{"formula": "WV2C2", "sg": "R-3m, rhombohedral", "xc": "SG4", "cell volume V (hexagonal axes) [Å³]": 158.5, "number of formula units Z": 3}
{"formula": "V2Al3Zn3", "sg": "C222", "xc": "HSE", "remark": "doubtful", "cell volume V (Z = 2) [Å³]": 236.1}
{"formula": "Ca2Pd6Si", "sg": "R-3m, rhombohedral", "xc": "LDA", "cell volume V (hexagonal axes, 27 atoms) [Å³]": 445.0, "volume per atom [Å³]": 16.48}
{"formula": "ordered Sn0.75Si0.25O2", "sg": "Cmmm, orthorhombic", "xc": "rigid-ion Morse (force field)", "cell volume V (24 atoms) [Å³]": 263.7}